DFT results

r2SCAN predicts that GaAl2Ag3Se6 (C2) has an average distance d_avg from Al to the 4 nearest atoms of 2.415 Å and an average distance d_avg from Ga to the 4 nearest atoms of 2.436 Å.